Calculated properties

r2SCAN meta-GGA gives Sc$_{4}$Ca in I4/mmm a zz component of the Ca electric-field-gradient tensor in its principal axis system of -1.67 ×10²¹ V/m², an asymmetry parameter of the electric field gradient at Ca of 0.00, a modulus of the calcium nuclear quadrupole coupling e²Qq/h of 1.65 MHz and a frequency of the uppermost Ca NQR line of 0.354 MHz.
r2SCAN meta-GGA predicts that VCo4Ga5 in P4/mmm has a zz component of the V electric-field-gradient tensor in its principal axis system of -0.58 ×10²¹ V/m², an asymmetry parameter of the electric field gradient at V of 0.00, a modulus of the vanadium nuclear quadrupole coupling e²Qq/h of 0.731 MHz and a frequency of the uppermost V NQR line of 0.157 MHz.
r2SCAN meta-GGA gives Gd$_{3}$CmZr$_{4}$O$_{14}$ in R$\bar{3}$m a zz component of the Gd electric-field-gradient tensor in its principal axis system of -20.9 ×10²¹ V/m², an asymmetry parameter of the electric field gradient at Gd of 0.04, a modulus of the gadolinium nuclear quadrupole coupling e²Qq/h of 643 MHz and a frequency of the uppermost Gd NQR line of 321 MHz.
r2SCAN meta-GGA gives Co$_{3}$CaP$_{2}$ in C2/m a zz component of the Ca electric-field-gradient tensor in its principal axis system of -1.54 ×10²¹ V/m², an asymmetry parameter of the electric field gradient at Ca of 0.44, a modulus of the calcium nuclear quadrupole coupling e²Qq/h of 1.52 MHz and a frequency of the uppermost Ca NQR line of 0.319 MHz.
r²SCAN+U gives PuCa$_{2}$Cs$_{3}$Cl$_{9}$ in P$\bar{3}$m1 a zz component of the Ca electric-field-gradient tensor in its principal axis system of 0.039 ×10²¹ V/m², an asymmetry parameter of the electric field gradient at Ca of 0.00, a modulus of the calcium nuclear quadrupole coupling e²Qq/h of 0.038 MHz and a frequency of the uppermost Ca NQR line of 0.008 MHz.
r²SCAN+rVV10 gives C$_{2}$H$_{6}$ClN$_{5}$O$_{4}$ in P$\bar{1}$ a zz component of the Cl electric-field-gradient tensor in its principal axis system of -0.37 ×10²¹ V/m², an asymmetry parameter of the electric field gradient at Cl of 0.71, a modulus of the chlorine nuclear quadrupole coupling e²Qq/h of 0.734 MHz and a frequency of the uppermost Cl NQR line of 0.397 MHz.
r²SCAN+rVV10 predicts that MnSr$_{3}$As$_{3}$ in Pnma has a zz component of the Mn electric-field-gradient tensor in its principal axis system of 1.78 ×10²¹ V/m², an asymmetry parameter of the electric field gradient at Mn of 0.03, a modulus of the manganese nuclear quadrupole coupling e²Qq/h of 14.2 MHz and a frequency of the uppermost Mn NQR line of 4.26 MHz.
r2SCAN meta-GGA predicts that In$_{2}$Pd$_{8}$Sc in C2/m has a zz component of the Sc electric-field-gradient tensor in its principal axis system of -0.18 ×10²¹ V/m², an asymmetry parameter of the electric field gradient at Sc of 0.60, a modulus of the scandium nuclear quadrupole coupling e²Qq/h of 0.938 MHz, a frequency of the uppermost Sc NQR line of 0.193 MHz, a zz component of the In electric-field-gradient tensor in its principal axis system of -4.54 ×10²¹ V/m² and an asymmetry parameter of the electric field gradient at In of 0.27.
r²SCAN+rVV10 gives RuN$_{3}$H$_{6}$OCl$_{3}$ in P2$_{1}$/c a zz component of the Ru electric-field-gradient tensor in its principal axis system of 8.51 ×10²¹ V/m², an asymmetry parameter of the electric field gradient at Ru of 0.28, a modulus of the ruthenium nuclear quadrupole coupling e²Qq/h of 94.7 MHz, a frequency of the uppermost Ru NQR line of 28.0 MHz, a zz component of the O electric-field-gradient tensor in its principal axis system of 8.09 ×10²¹ V/m² and an asymmetry parameter of the electric field gradient at O of 0.04.
r²SCAN+rVV10 gives CuFr$_{4}$Sb$_{2}$Cl$_{12}$ in C2/m a zz component of the Cu electric-field-gradient tensor in its principal axis system of -6.66 ×10²¹ V/m², an asymmetry parameter of the electric field gradient at Cu of 0.00, a modulus of the copper nuclear quadrupole coupling e²Qq/h of 35.4 MHz, a frequency of the uppermost Cu NQR line of 17.7 MHz, a zz component of the Sb electric-field-gradient tensor in its principal axis system of -7.19 ×10²¹ V/m² and an asymmetry parameter of the electric field gradient at Sb of 0.38.
r²SCAN+U gives MgCoO(PO4) in P-1 a zz component of the Mg electric-field-gradient tensor in its principal axis system of -1.83 ×10²¹ V/m², an asymmetry parameter of the electric field gradient at Mg of 0.74, a modulus of the magnesium nuclear quadrupole coupling e²Qq/h of 8.79 MHz, a frequency of the uppermost Mg NQR line of 2.43 MHz, a zz component of the P electric-field-gradient tensor in its principal axis system of -1.13 ×10²¹ V/m² and an asymmetry parameter of the electric field gradient at P of 0.73.
r2SCAN meta-GGA predicts that SnTiS$_{2}$ in R$\bar{3}$m has a zz component of the S electric-field-gradient tensor in its principal axis system of 3.70 ×10²¹ V/m², an asymmetry parameter of the electric field gradient at S of 0.00, a modulus of the sulfur nuclear quadrupole coupling e²Qq/h of 6.21 MHz and a frequency of the uppermost S NQR line of 3.11 MHz.